Simulation summary

r2SCAN+rVV10 with HSE06 band edges gives AlSb(110) covered by TmNiSb(110) (remark: 4f levels left out) a ΔEv (film relative to the substrate) of 0.856 eV and a ΔEc (film relative to the substrate) of -0.316 eV.